hybrid DFT (HSE06) run on wurtsalt ZnZrN2 (P3m1) finished: lattice thermal conductivity (LTC) along the highest-LTC direction, HSE06-BTE, 300 K = 9.47 W m⁻¹ K⁻¹
HSE06+D3 run on strontium lead oxide (SrPbO2) (P21/m, no. 11), temperature: 300 finished: lattice thermal conductivity (LTC) along the highest-LTC direction, HSE06-BTE, 300 K = 8.21 W m⁻¹ K⁻¹, average isotopically pure lattice thermal conductivity at room temperature (BTE, HSE06) = 4.55 W m⁻¹ K⁻¹, relative contribution of four-phonon processes to the scattering of heat-carrying modes at room temperature, from the Boltzmann transport equation with HSE06 = 5.0 %, phonon mean free path at 50% cumulative lattice thermal conductivity at room temperature (BTE, HSE06) = 22.6 nm, κ_L along a at room temperature (HSE06, BTE) = 3.99 W m⁻¹ K⁻¹, κ_lat along the b axis at room temperature from the phonon Boltzmann equation in HSE06 = 8.21 W m⁻¹ K⁻¹
hybrid DFT (HSE06) run on Mg3TeO6 (R-3) finished: lattice thermal conductivity (LTC) along the highest-LTC direction, HSE06-BTE, 300 K = 7.56 W m⁻¹ K⁻¹
hybrid DFT (HSE06) run on Au2 Ge1 S4 Zn1 (P-4, no. 81), temperature: 300 finished: lattice thermal conductivity (LTC) along the highest-LTC direction, HSE06-BTE, 300 K = 6.58 W m⁻¹ K⁻¹, average isotopically pure lattice thermal conductivity at room temperature (BTE, HSE06) = 4.86 W m⁻¹ K⁻¹, relative contribution of four-phonon processes to the scattering of heat-carrying modes at room temperature, from the Boltzmann transport equation with HSE06 = 20.9 %, phonon mean free path at 50% cumulative lattice thermal conductivity at room temperature (BTE, HSE06) = 55.2 nm, κ_L along a at room temperature (HSE06, BTE) = 3.88 W m⁻¹ K⁻¹, κ_lat along the b axis at room temperature from the phonon Boltzmann equation in HSE06 = 3.88 W m⁻¹ K⁻¹